Calculated properties

Compound & Symmetry & System & Method & Result \\
\hline
V$_{2}$Co$_{3}$Al & P4/mmm & - & PET-OMat-S (machine-learned potential) & lowest optical phonon at the zone centre (negative if imaginary) 139.7 cm⁻¹ \\
Al$_{2}$Se$_{5}$ & I4/m & +2% uniaxial strain along [100] & GGA-PBEsol & lowest optical phonon at the zone centre (negative if imaginary) 97.90 cm⁻¹; mean electronic relative permittivity 9.855; long-wavelength refractive index (mean over directions) 3.139 \\
Sc$_{3}$As$_{2}$S & P$\bar{3}$m1 & +3.6% biaxial strain in the (0001) plane & HSE & lowest optical phonon at the zone centre (negative if imaginary) 110.2 cm⁻¹ \\
MgCu$_{2}$SnSe$_{4}$ & P$\bar{4}$2m & - & r²SCAN & lowest optical phonon at the zone centre (negative if imaginary) 50.45 cm⁻¹; mean lattice thermal conductivity at 300 K 5.167 W/(m K); lattice thermal conductivity across the c axis at 300 K 5.352 W/(m K); lattice thermal conductivity along the c axis at 300 K 4.795 W/(m K); mean lattice thermal conductivity at 300 K with a single isotope of each element 5.238 W/(m K) \\
Be$_{4}$IrTl & F$\bar{4}$3m & - & GGA-PBEsol & lowest optical phonon at the zone centre (negative if imaginary) 135.5 cm⁻¹ \\
orthorhombic SrCuO$_{2}$ & - & - & r²SCAN & lowest optical phonon at the zone centre (negative if imaginary) 83.59 cm⁻¹ \\
LiAuP2 & C2/m & - & GGA-PBEsol & lowest optical phonon at the zone centre (negative if imaginary) 97.34 cm⁻¹ \\
Ir$_{4}$Co & R$\bar{3}$m & - & GGA-PBEsol & lowest optical phonon at the zone centre (negative if imaginary) 72.87 cm⁻¹ \\